Compound, Method, Remark, Result
tin(100) coating on Re-terminated rhenium diboride (0001) (rhenium diboride structure), r²SCAN+rVV10, -, "W_sep 3.15 J/m²; min(W_sep, 2γ_metal) 1.19 J/m²; equilibrium wetting angle θeq 0 °; separation between the metal and substrate slabs 2.28 Å"
zinc sulfide (100) (F4̄3m)/BiGaO₃(001) (Pcca) stack, r²SCAN+rVV10, -, W_sep 1.54 J/m²; shortest distance across the interface 1.97 Å; interfacial dipole shift 1.25 eV
zirconium nitride (100) (Fm3̄m)/niobium monoboride (010) (Cmcm) stack, r²SCAN+rVV10, -, W_sep 5.59 J/m²; shortest distance across the interface 2.21 Å; interfacial contact potential -1.94 eV
copper(111) (Fm3̄m)/zinc fluoride (110) (P4₂/mnm) stack, r²SCAN+rVV10, this method failed a lab check: work of separation, W_sep 0.76 J/m²
triiron silicide (111) (Fm3̄m)/calcium fluoride (111) (Fm3̄m) stack, r²SCAN+rVV10, this method failed a lab check: work of separation, W_sep 1.18 J/m²
tantalum disilicide (0001) (P6₄22)/indium arsenide (110) (F4̄3m) stack, r²SCAN+rVV10, this method failed a lab check: work of separation, W_sep 1.58 J/m²
nickel monoaluminide (110) coating on cobalt disilicide (111) (fluorite structure), r²SCAN+rVV10, -, "W_sep 3.18 J/m²; min(W_sep, 2γ_metal) 3.18 J/m²; equilibrium wetting angle θeq 54 °; separation between the metal and substrate slabs 1.71 Å"
Fm-3m Co2FeAl(100) on P-6m2 WN(10-10), r²SCAN+rVV10, -, W_sep 3.83 J/m²; shortest distance across the interface 2.05 Å; interfacial contact potential -0.88 eV
"calcium tungstate (101) (I4₁/a)/bismuth vanadate (111̄) (C2/c) stack, coincidence cell 2", r²SCAN+rVV10, -, W_sep 1.50 J/m²; shortest distance across the interface 2.43 Å; interfacial dipole shift -0.761 eV
Pnnm PtGe2(110) on Imma NiFe2O4(100) [spinel (110)], r²SCAN+rVV10, this method failed a lab check: work of separation, W_sep 1.65 J/m²
Fm-3m TiN(100) on Pnma NaMgF3(001), r²SCAN+rVV10, this method failed a lab check: work of separation, W_sep 0.941 J/m²
I4/mmm SrO2(001) on Fd-3m La2Sn2O7(100), r²SCAN+rVV10, -, W_sep 0.471 J/m²; shortest distance across the interface 2.37 Å; interfacial dipole shift -0.532 eV